{"formula": "Al2LuLaO6", "sg": "No. 155", "xc": "r2SCAN+D3(BJ)-ATM", "volume of the conventional unit cell (hexagonal axes, 30 atoms) [Å³]": 311.4, "volume per atom [Å³]": 10.38}
{"formula": "MgCN2", "sg": "No. 166", "xc": "r2SCAN+rVV10", "unit cell volume (hexagonal axes, Z = 3) [Å³]": 85.93}
{"formula": "Mo2CsO4F5", "sg": "No. 15", "xc": "HSE06+D3", "unit cell volume [Å³]": 817.4, "number of atoms in the cell": 48}
{"formula": "La4N2S3", "sg": "No. 58", "xc": "r²SCAN", "volume of the unit cell [Å³]": 430.4, "number of atoms in the cell": 18}
{"formula": "Ti13NiGe2O32", "sg": "No. 71", "xc": "r2SCAN+U", "unit-cell volume [Å³]": 980.2, "number of atoms in the cell": 96}
{"formula": "NbTi3CN3", "sg": "No. 25", "xc": "GGA-PBEsol", "unit-cell volume (Z = 1) [Å³]": 78.17}
{"formula": "Au3Nb", "sg": "No. 129", "xc": "r²SCAN", "cell volume [Å³]": 142.2, "number of formula units Z": 2}
{"formula": "LaSrO4", "sg": "No. 8", "xc": "HSE", "conventional cell volume [Å³]": 200.0, "number of atoms in the cell": 12}
{"formula": "zinc-blende MnAs", "xc": "r²SCAN", "cell volume V (8 atoms) [Å³]": 187.3}
{"formula": "InCs2Sb", "sg": "No. 38", "xc": "HSE", "cell volume V (Z = 2) [Å³]": 400.5}
{"formula": "TiW4NbC6", "sg": "No. 187", "xc": "r²SCAN", "unit cell volume [Å³]": 127.6, "number of atoms in the cell": 12}
{"formula": "NbYN2", "sg": "No. 194", "xc": "mBEEF", "cell volume V (Z = 2) [Å³]": 96.54}